Simulation summary

Calculations on Zr2V3Fe in R-3m with WC yield a unit cell volume (hexagonal axes) of 278.2 Å³ and a number of atoms in the cell of 18.
With SevenNet-0 (machine-learned potential), we obtain for monoclinic Bi4AsO4Br in C2/m a unit cell volume (Z = 2) of 392.2 Å³.
Calculations on rhombohedral Sc-Ir-Pt compound Sc4Ir2Pt in R-3m with LDA yield a unit cell volume (hexagonal axes, Z = 3) of 374.6 Å³.
Calculations on orthorhombic Be-Hf-Nb compound Be8HfNb3 in Fmmm with r2SCAN+SOC yield a unit cell volume (48 atoms) of 573.0 Å³ and a volume per atom of 11.94 Å³.
Calculations on rhombohedral SnZn2SiO6 in R3 with PBE yield a unit cell volume (hexagonal axes) of 318.6 Å³ and a number of atoms in the cell of 30.
Calculations on KPb2 in Fd-3m with PBEsol (remark: doubtful: the k-mesh, or the interpolation on it, may be too coarse) yield a unit cell volume of 814.6 Å³ and a number of formula units Z of 8.
With PET-OMAD-S (machine-learned potential), we obtain for monoclinic titanium molybdenum platinum silicide (Ti2MoPtSi4) in Pm a unit cell volume (8 atoms) of 114.7 Å³ and a volume per atom of 14.34 Å³.
Calculations on tetragonal trimanganese tetraoxide in I4_1/amd with r2SCAN yield a unit cell volume (28 atoms) of 311.4 Å³ and a volume per atom of 11.12 Å³.
With PET-MAD-S 1.6 (machine-learned potential), we obtain for orthorhombic Sc-Ir-Ga compound ScIrGa2 in Cmcm a unit cell volume (16 atoms) of 267.3 Å³.
Calculations on AlInPBi in Pmm2 with PET-MAD-S 1.6 (machine-learned potential) yield a unit cell volume (4 atoms) of 113.9 Å³.
Calculations on Nb3Pd2 in I4/mmm with r2SCAN yield a unit cell volume of 165.2 Å³ and a number of atoms in the cell of 10.
Calculations on hexagonal close-packed lead with PBE yield a unit cell volume (2 atoms) of 63.64 Å³.
With PET-MAD-S 1.6 (machine-learned potential), we obtain for tetragonal indium gallium antimonide (In4GaSb5) in I-4 a unit cell volume (20 atoms) of 673.4 Å³.
With LDA, we obtain for TaNi2Si2 in I4/mmm a unit cell volume (10 atoms) of 122.9 Å³.
With PBEsol, we obtain for monoclinic indium(III) oxide in C2/m a unit cell volume of 264.5 Å³, a number of formula units Z of 4 and a volume per atom of 13.23 Å³.
With r2SCAN+rVV10, we obtain for monoclinic zinc chromium zirconium selenide (ZnCr2ZrSe6) in Cm a unit cell volume of 3555 Å³ and a number of atoms in the cell of 160.
With r2SCAN, we obtain for orthorhombic calcium magnesium oxide (Ca2MgO3) in Cmc2_1 a unit cell volume (Z = 24) of 1865 Å³.
With PBE, we obtain for tetragonal Zr-Fe-Ni compound Zr4FeNi in I422 a unit cell volume (Z = 2) of 223.2 Å³ and a volume per atom of 18.60 Å³.
Calculations on rhombohedral Ga4P3As in R3m with LDA yield a unit cell volume (hexagonal axes, 24 atoms) of 485.3 Å³ and a volume per atom of 20.22 Å³.
Calculations on tetragonal Zr-Co compound Zr2Co in I4/mcm with PBEsol yield a unit cell volume of 211.6 Å³ and a number of atoms in the cell of 12.
With r2SCAN, we obtain for MgCu2GeSeTe3 in Cm a unit cell volume of 430.3 Å³ and a number of formula units Z of 2.
Calculations on tetragonal La-Zn compound La8Zn in I4/mmm with r2SCAN yield a unit cell volume (18 atoms) of 607.8 Å³.
With r2SCAN, we obtain for monoclinic Mn-Co-Pt compound Mn2CoPt4 in P2/m a unit cell volume of 404.6 Å³, a number of formula units Z of 4 and a volume per atom of 14.45 Å³.
Calculations on cubic Mn-Co-Al compound Mn3Co4Al in Im-3m with r2SCAN yield a unit cell volume (Z = 2) of 182.4 Å³.
Calculations on TiVO3 in R3c with PET-OMat-S (machine-learned potential) yield a unit cell volume (hexagonal axes, Z = 6) of 327.8 Å³.
With rVV10, we obtain for monoclinic MoWTe3Se in Cm (remark: doubtful: it relaxed to a cell whose proportions differ from the given one's by over 8%) a unit cell volume of 302.9 Å³ and a number of formula units Z of 2.
Calculations on monoclinic AgSeCl in C2/m with r2SCAN+rVV10 yield a unit cell volume of 278.0 Å³ and a number of atoms in the cell of 12.
Calculations on monoclinic C14H9NOS in P2_1 with r2SCAN+rVV10 yield a unit cell volume (52 atoms) of 551.2 Å³.
With mBEEF, we obtain for hexagonal Ti-Pt-Ga compound TiPt2Ga in P6_3/mmc a unit cell volume of 124.5 Å³ and a number of atoms in the cell of 8.
Calculations on Be4Cl3F5 in P1 with r2SCAN yield a unit cell volume (Z = 1) of 194.0 Å³ and a volume per atom of 16.17 Å³.
With PBEsol, we obtain for monoclinic Ir-Ni compound Ir7Ni3 in C2/m a unit cell volume (20 atoms) of 262.5 Å³ and a volume per atom of 13.12 Å³.
Calculations on tetragonal GeSc2Se2Te2 in I-4m2 with PET-OMat-S (machine-learned potential) yield a unit cell volume of 371.1 Å³ and a number of atoms in the cell of 14.